compound, space group, case, functional, remark, result
monoclinic Y2MoO6, -, -, r²SCAN+U, without LO-TO splitting, highest Γ-point phonon frequency 874 1/cm
Sc3InS6, R3, "interstitial H (H_i), in the growth that favours it most", r²SCAN with HSE06 band edges, -, formation energy at the VBM for charge state +1 -0.23 eV; formation energy at the VBM for charge state -1 4.13 eV
BaBi2B4O10, P21/c, "substitutional Be impurity at the B site (Be_B), site 4e at 0.2 0.13 0.66, in the growth that favours it most", r²SCAN with HSE06 band edges, further charges may be stable, formation energy at the VBM for charge state +1 1.48 eV; formation energy at the VBM for charge state 0 1.20 eV; formation energy at the VBM for charge state -1 2.43 eV
In2Ga3Al3As8, P3m1, P3m1 order with 0% unlike pairs, HSE12s, -, theoretical bandgap 1.14 eV
ZnMoN2, P63/mmc, -, hybrid DFT (HSE06), -, theoretical bandgap 0.98 eV
Sc6SnP2Se3, C2/m, -, DFT (r2SCAN), -, mean atoms-in-molecules (AIM) charge on Sc 1.63 e; mean atoms-in-molecules (AIM) charge on Sn -1.63 e; mean atoms-in-molecules (AIM) charge on P -1.92 e; mean atoms-in-molecules (AIM) charge on Se -1.44 e
GeTa2O6, Cc, at 600 K, DFT (r2SCAN), -, median free path of the heat carriers 23 nm; median v_g of heat-carrying phonons 2.7 km/s; thermal-conductivity-weighted median phonon lifetime 8.4 ps
Mg2VNi9, P4/mmm, -, DFT (r2SCAN), -, shortest Ni–Ni distance 2.45 Å; minimum vanadium–nickel bond distance d_min 2.45 Å; minimum magnesium–nickel bond distance d_min 2.52 Å
Pb2Bi2Te4S, P-3m1, -, r²SCAN+rVV10, -, heat of formation -0.40 eV atom⁻¹
skutterudite CeOs4As12, -, -, DFT (r2SCAN), -, Ce 5d PDOS at E_F (states/eV/Ce atom) 0.015; Ce 4f PDOS at E_F (states/eV/Ce atom) 1.35; Os 5d PDOS at E_F (states/eV/Os atom) 0.085; As 4s PDOS at E_F (states/eV/As atom) 0.004; As 4p PDOS at E_F (states/eV/As atom) 0.060
Ga2O3(0001) [R-3c]/Mo(111) [Im-3m] stack, -, -, r²SCAN+rVV10, this method missed its lab check, static ε_zz of the film (z along the normal) 17.8
Ca2NiCu3Ge4, P-4m2, -, DFT (r2SCAN), -, number of electrons in occupied 3d states per Ni atom 8.9; occupied Ni 3d band center relative to the Fermi level -1.91 eV; number of electrons in occupied 3d states per Cu atom 9.7; occupied Cu 3d band center relative to the Fermi level -3.61 eV; number of electrons in occupied 4s states per Ge atom 1.6; occupied Ge 4s band center relative to the Fermi level -8.75 eV
TiS3 monolayer on a Ni(111) electrode, -, -, r²SCAN+rVV10, the sheet didn't stay whole, energy per unit area to separate the interface into unrelaxed slabs 2.44 J/m^2; height of the monolayer above the substrate surface 1.94 Å; contact work function 4.93 eV; vacuum level shift on adding the 2D layer 0.0747 eV
CsNiO2F, Cmcm, -, r²SCAN+U, -, atomic volume 17.2 Å³/atom
KTl2OsCl8, P2/m, -, r²SCAN+rVV10, -, effective mass of electrons in the [101] direction 2.2 m₀; electron effective mass at 15° from [10−1] 17 m₀; electron effective mass m_e* along the b direction 30 m₀
V2Cu2C, R-3m, on the lattice of V2Pd2C, DFT-PBEsol, -, "bulk resistivity × MFP, c direction 12.94 10⁻¹⁶ Ω m²"